rhombohedral Al4C3, pressure: 16 GPa by DFT-PBEsol → single-crystal elastic constant C33 471.7 GPa, single-crystal elastic constant C44 111.6 GPa, VRH Poisson's ratio 0.262, polycrystalline longitudinal sound velocity 11.04 km/s, polycrystalline transverse sound velocity 6.269 km/s, θD from elastic constants 945.6 K
cubic Y4Ir3 in I-43d by DFT-PBE → ΔEf -0.71 eV/atom